DFT results

We ran derived from HSE06, and from the study of doping limits (r²SCAN+rVV10, against HSE06's band edges) on ScSbSe3 (R3m) and found that its span between the two doping limits is 0.89 eV.